Simulation summary

crystal  symmetry  case  method  result
SrAu2SnS4  I222  -  r2SCAN+D3(BJ)  calculated energy band gap 1.32 eV
Ca3Si2O7  P21/c  -  r2SCAN meta-GGA  Si 3p orbital occupancy per atom 0.9; Si 3p-band center vs. VBM (occupied states) -3.58 eV; O 2p orbital occupancy per atom 5.3; O 2p-band center vs. VBM (occupied states) -2.03 eV
HfFe5  F-43m  point defect Zr_Hf, 1-in-4 replacement  r2SCAN meta-GGA  average DOS within approximately ±0.4 eV of the Fermi level 0.424 states/eV per atom; spin polarisation of the electronic states near the Fermi level -23.06 %; total magnetic moment per cell 46.08 Bohr magnetons; largest local magnetic moment (spin contribution) 3.003 Bohr magnetons
Mo3S3I  R-3  -  r2SCAN meta-GGA  cell volume per atom 20.9 Å3/atom
TbYH2I4  P-6m2  -  r2SCAN+rVV10 shifted to the HSE06 gap  refractive index perpendicular to the c axis at 589 nm 2.42; nc(589 nm) 2.39
Sr2RhSi  R3m  -  r2SCAN+rVV10  main component Vzz of the EFG tensor at Rh 7.00 ×10²¹ V/m²; Rh-site field-gradient asymmetry parameter 0.00; main component Vzz of the EFG tensor at Si 4.05 ×10²¹ V/m²; Si-site field-gradient asymmetry parameter 0.00
Ba2IrN2  I4/mmm  -  r2SCAN meta-GGA  average atomic basin volume of barium from Bader analysis 26.0 Å³; average atomic basin volume of iridium from Bader analysis 26.2 Å³; average atomic basin volume of nitrogen from Bader analysis 17.3 Å³
Co5Si  P4/mmm  -  r2SCAN meta-GGA  intraband plasma frequency 5.52 eV; Fermi-surface rms average of vF 4.59 ×10⁵ m/s; bulk resistivity × electron mean free path 8.75 ×10⁻¹⁶ Ω m²; ωp,min 5.14 eV; maximum Drude plasma frequency 5.71 eV; ρ × λ (best axis) 7.07 ×10⁻¹⁶ Ω m²
Cd2Hg2SeSTe2  Pm  -  DFT (PBEsol)  ΔEf -0.30 eV per atom
Sr4TiRuO8  Cmmm  -  r2SCAN meta-GGA  rms atomic displacement of strontium per Cartesian direction at 0 K 0.040 Å; rms atomic displacement of titanium per Cartesian direction at 0 K 0.038 Å; rms atomic displacement of ruthenium per Cartesian direction at 0 K 0.029 Å; rms atomic displacement of oxygen per Cartesian direction at 0 K 0.061 Å
KAg3Sn4Si6As12  R3m  -  HSE06 hybrid DFT  calculated direct band gap 0.66 eV
NaTl3VCl6  R-3m  -  r2SCAN+U+rVV10  Tl 6s orbital occupancy per atom 1.9; Tl 6s-band center vs. VBM (occupied states) -4.55 eV; Tl 6p orbital occupancy per atom 0.7; V 3d orbital occupancy per atom 3.6; V 3d-band center vs. VBM (occupied states) -0.79 eV; Cl 3p orbital occupancy per atom 5.5
CaAl2Se4  Cccm  -  DD-r2SCANH with spin-orbit coupling  calculated energy band gap 4.52 eV
La2MgPd3Sn4  P-4m2  -  r2SCAN meta-GGA  ΔEf -0.81 eV per atom
AuCu2Li  I-4m2  -  r2SCAN+SOC  cell volume per atom 13.1 Å3/atom
Ge2Sb  R-3m  -  G₀W₀@HSE06 with spin-orbit coupling  signed inversion gap at the G0W0 level (negative when bands are inverted) 0.53 eV; G₀W₀ margin of the topological class 0.53 eV